According to r²SCAN, PdGeF6 (P-31c) has an energy above hull of 10 meV/atom, a cohesive energy of 3.84 eV/atom and a density of 5.01 g/cm³. At the r²SCAN with HSE06 band edges level, a Sn-on-Bi antisite defect (Sn_Bi) in BiSnSbO6 (P-31c) (remark: further charges may be stable) shows a zero phonon line (hole capture at charge -1) of 1.94 eV, a relaxation energy (hole capture at charge -1) of 0.76 eV, a mean phonon energy (hole capture at charge -1) of 61 meV, a lower bound on the Huang Rhys factor (hole capture at charge -1) of 12.4, a classical barrier to nonradiative capture (hole capture at charge -1) of 0.46 eV and an emission peak if radiative (hole capture at charge -1) of 1.18 eV. At the WC level, the magnesium cadmium sulfide MgCd2S3 (Immm) (+3% [010]/[001] shear strain) shows a computed band gap of 0.58 eV. At the HSEsol level, the cesium potassium copper selenide Cs16KCu15Se16 (C2/m) shows a volume of 33.5 Å³ per atom. According to PET-MAD, in a cluster expansion on structures that the potential relaxed and DFT didn't, ScZrBi intermetallic (I4/mmm) (pair: Sc Zr) has a disordering temperature by a learned potential's cluster expansion of 2060 K, a share of antisites at 1000 K by a learned potential's cluster expansion of 5.2 % and an ordering energy by a learned potential's cluster expansion of 81 meV per atom. According to r²SCAN, the gallium zirconium selenide GaZrSe (I4/mmm) has a nearest neighbours (Ga–Ga) of 2.62 Å and a nearest neighbours (Zr–Se) of 2.79 Å. According to PBEsol, the cobalt nickel carbide Co3Ni3C (P31m) has a bulk modulus of 231 GPa. According to r²SCAN, Y2Sc2BCl5 (C2/m) has a states at the Fermi level per eV per atom of its element (Y 4d) of 0.72, a states at the Fermi level per eV per atom of its element (Sc 3d) of 0.95, a states at the Fermi level per eV per atom of its element (B 2p) of 0.061 and a states at the Fermi level per eV per atom of its element (Cl 3p) of 0.030.